With r2SCAN, we obtain for Sc₂NiPdC in P4/mmm, no. 123 (remark: metallic, and in good metals electrons carry most of the heat) a bulk over shear modulus of 2.08, a longitudinal sound speed of 6.22 km/s, a transverse sound speed of 3.37 km/s, a mean sound speed of 3.76 km/s, a Debye temperature of 454 K and a minimum lattice thermal conductivity of 1.2 W/(m K).
With r2SCAN, we obtain for SrCaLaSbO₆ in Pc, no. 7 a bulk over shear modulus of 2.00, a longitudinal sound speed of 6.21 km/s, a transverse sound speed of 3.40 km/s, a mean sound speed of 3.79 km/s, a Debye temperature of 467 K and a minimum lattice thermal conductivity of 1.2 W/(m K).